DFT results

When Au_{Cu} in CoNiCuAl2 in P3m1, No. 156 (1 in 6) is calculated with r2SCAN, the energy of substitution is -0.32 eV.